With HSEsol, we obtain for the (001) surface of epsilon-Cu3Sn [Pmmn] (9.6 Å film) (remark: doubtful: it includes the strain energy of another functional's geometry) an E_surf of 1.05 J/m^2. Calculations on Zr on Y's site in Y3CuSiS7 [P63] (in the growth that favours it most) with r2SCAN with HSE06 band edges (remark: further charges may be stable) yield a defect formation energy E^f for a mid-gap Fermi level of 0.50 eV.